Calculated properties

Rb$_{2}$AsAgCl$_{6}$ in Fm$\bar{3}$m, No. 225 was studied in HSE06, where its conventional cell volume equals 1122 Å³ and its number of formula units Z equals 4.
SrGeSe$_{2}$ in P2$_{1}$/c, No. 14 was studied in r2SCAN, where its conventional cell volume (Z = 4) equals 460.5 Å³.
the Mg-Ti-Au compound MgTiAu$_{4}$ in Cmmm, No. 65 was studied in MS-PBEl, where its conventional cell volume equals 201.6 Å³ and its number of formula units Z equals 2.
VW$_{3}$Se$_{4}$Te$_{4}$ in P3m1, No. 156 was studied in r2SCAN+rVV10, where its conventional cell volume (12 atoms) equals 277.2 Å³ and its volume per atom equals 23.10 Å³.
Within PBEsol, keatite (SiO$_{2}$) is found to have a conventional cell volume (36 atoms) of 517.7 Å³.
Hg$_{3}$Zn$_{2}$Te$_{5}$ (mercury zinc telluride) in I$\bar{4}$m2, No. 119 was studied in MACE-MPA-0 (machine-learned potential), where its conventional cell volume (20 atoms) equals 680.8 Å³.
Within r2SCAN, Ag4InBi in F-43m is found to have a conventional cell volume of 501.9 Å³ and a number of formula units Z of 4.
Within r2SCAN, the Nd-Pd-Sn compound NdPdSn in P$\bar{6}$2m, No. 189 is found to have a conventional cell volume of 207.5 Å³ and a number of atoms in the cell of 9.
SnGeTe$_{2}$ in P4/mmm, No. 123 was studied in LDA, where its conventional cell volume (4 atoms) equals 112.3 Å³ and its volume per atom equals 28.07 Å³.
SnGe9 in I-4m2 was studied in r2SCAN, where its conventional cell volume (20 atoms) equals 479.7 Å³ and its volume per atom equals 23.99 Å³.
La$_{2}$PdCuGe$_{2}$ (lanthanum palladium copper germanide) in P$\bar{6}$m2, No. 187 was studied in HISS+SOC, where its conventional cell volume equals 136.3 Å³ and its number of atoms in the cell equals 6.
TiSiC$_{2}$ in P3m1, No. 156 was studied in LDA, where its conventional cell volume (4 atoms) equals 45.22 Å³.
Within r2SCAN, HfN in P63/mmc is found to have a conventional cell volume (Z = 2) of 47.79 Å³.
Within r2SCAN, SiP$_{2}$O$_{7}$ in C2, No. 5 is found to have a conventional cell volume of 194.4 Å³ and a number of formula units Z of 2.
the Ba-Pb-Bi compound BaPbBi$_{2}$ in Cmcm, No. 63 was studied in PET-MAD-S 1.6 (machine-learned potential), where its conventional cell volume (Z = 4) equals 592.9 Å³.
Ba3SiAlSn2 in Imm2 was studied in r2SCAN+D3(BJ)-ATM+SOC, where its conventional cell volume equals 477.1 Å³ and its number of atoms in the cell equals 14.
K$_{2}$O$_{2}$ (potassium oxide) in Cmce, No. 64 was studied in r2SCAN, where its conventional cell volume equals 300.5 Å³ and its number of formula units Z equals 4.
Within r2SCAN, Ca$_{2}$GeP$_{2}$ in Cmc2$_{1}$, No. 36 is found to have a conventional cell volume (Z = 4) of 449.6 Å³ and a volume per atom of 22.48 Å³.
Sr$_{6}$Cu$_{2}$O$_{9}$ (strontium copper oxide) in P4/mnc, No. 128 was studied in r2SCAN+U, where its conventional cell volume equals 510.0 Å³ and its number of formula units Z equals 2.
Li$_{5}$MnBr$_{8}$ (lithium manganese bromide) in Cmmm, No. 65 was studied in r2SCAN+U, where its conventional cell volume equals 655.5 Å³ and its number of atoms in the cell equals 28.
Within r2SCAN, Ti2TaBi in P4/mmm is found to have a conventional cell volume (4 atoms) of 75.21 Å³ and a volume per atom of 18.80 Å³.
Au$_{2}$SnSb (gold tin antimonide) in P4/mmm, No. 123 was studied in SevenNet-l3i5 (machine-learned potential), where its conventional cell volume equals 97.28 Å³ and its number of formula units Z equals 1.
Within LAK, Ta4PdCu in P4/mmm is found to have a conventional cell volume of 103.4 Å³, a number of atoms in the cell of 6 and a volume per atom of 17.23 Å³.
RuCu2 in Immm was studied in PBEsol, where its conventional cell volume equals 73.10 Å³, its number of atoms in the cell equals 6 and its volume per atom equals 12.18 Å³.
Within LDA, the Mn-Sn compound MnSn$_{2}$ in I4/mcm, No. 140 is found to have a conventional cell volume of 216.6 Å³ and a number of atoms in the cell of 12.
Within r2SCAN+rVV10, NaTlCdCl$_{4}$ (sodium thallium cadmium chloride) in P2$_{1}$/m, No. 11 is found to have a conventional cell volume of 388.4 Å³, a number of atoms in the cell of 14 and a volume per atom of 27.74 Å³.
Ca$_{2}$OTe in I$\bar{4}$2d, No. 122 was studied in PBEsol, where its conventional cell volume equals 378.7 Å³ and its number of atoms in the cell equals 16.
Within r2SCAN, the Sr-Zn-In-Ga compound Sr$_{2}$Zn$_{2}$InGa$_{5}$ in C2, No. 5 is found to have a conventional cell volume (20 atoms) of 427.9 Å³.
Within PBEsol, MgZn3S4 in P3m1 is found to have a conventional cell volume of 160.2 Å³ and a number of formula units Z of 1.
Within r2SCAN, Cu$_{2}$ZrSe$_{2}$S in C2/m, No. 12 is found to have a conventional cell volume (24 atoms) of 493.0 Å³ and a volume per atom of 20.54 Å³.
the Nb-Ni compound Nb$_{5}$Ni in Cmmm, No. 65 was studied in MACE-MPA-0 (machine-learned potential), where its conventional cell volume equals 204.1 Å³ and its number of formula units Z equals 2.
NaMgBO3 in C2/c was studied in r2SCAN, where its conventional cell volume equals 237.6 Å³ and its number of atoms in the cell equals 24.